crystal	symmetry	system	theory	remark	result
CuInTe₂(001)/AgI(100), fit 2	-	-	r2SCAN+rVV10 with dielectric-dependent hybrid r2SCAN band edges	not checked against measurements	valence offset (film less substrate) 1.04 eV; conduction offset (film less substrate) -1.15 eV
La₂CuSbS₅	Cmc2₁	-	r2SCAN shifted to the HSE06 gap	-	computed onset above band gap 0.15 eV; onset of direct absorption at 10 per μm 1.81 eV; direct absorption at 589 nm 16 per μm; efficiency of an ideal solar cell 0.5 μm thick by direct absorption 27.8 %
CuIn2Ga8	P4/mmm	-	r2SCAN	-	states at the Fermi level per eV per atom of its element (Cu 3d) 0.086; states at the Fermi level per eV per atom of its element (In 5s) 0.12; states at the Fermi level per eV per atom of its element (In 5p) 0.28; states at the Fermi level per eV per atom of its element (Ga 4s) 0.081; states at the Fermi level per eV per atom of its element (Ga 4p) 0.28
BaCeN2	P63/mmc	(11-20) surface, 5.5 Å film	HISS	-	surface ionization energy 2.25 eV
Li₂TcI₆	R-3	-	r2SCAN+rVV10	-	sizes of spin moments (with spin-orbit coupling, Tc) 2.33 μB
LuV2O6	C2/m	-	SevenNet-0 (machine-learned potential)	doubtful: it relaxed to a cell whose proportions differ from the given one's by over 8%	shear modulus (Hill average) 30.82 GPa; Young's modulus (Hill average) 84.19 GPa; Poisson's ratio (Hill average) 0.366; longitudinal speed of sound in a polycrystal 5.645 km/s; transverse speed of sound in a polycrystal 2.597 km/s; elastic Debye temperature 352.8 K
FeSi-type cobalt monosilicide	-	-	r2SCAN	-	volume 10.5 Å³ per atom
bismuth niobate	C2/c	at 300 kelvin	r2SCAN	-	frequency below which heat is carried (50%) 92 cm-1; frequency below which heat is carried (90%) 411 cm-1
LaSc3(BO3)4	C2/c	-	r2SCAN	-	bulk over shear modulus 2.98; longitudinal sound speed 7.66 km/s; transverse sound speed 3.69 km/s; mean sound speed 4.14 km/s; Debye temperature 553 K; minimum lattice thermal conductivity 1.7 W/(m K)
Y2NiAlO6	P21/c	-	HSE06	-	computed least direct gap 2.34 eV
MgVRu₂	P4/mmm	-	r2SCAN	-	states at the Fermi level 0.62 per eV per atom
CaRu₂Sb₂	I4/mmm	-	HSE06	without LO-TO splitting	highest zone-center phonon frequency 262 cm⁻¹